| formula | symmetry | functional | unit-cell volume [Å³] | number of formula units Z |
|---|---|---|---|---|
| double perovskite BiYBa2O6 | - | DFT (r2SCAN) | 636.8 | 4 |
| spinel Rh2MgO4 | #227 | DFT (r2SCAN) | 624.4 | 8 |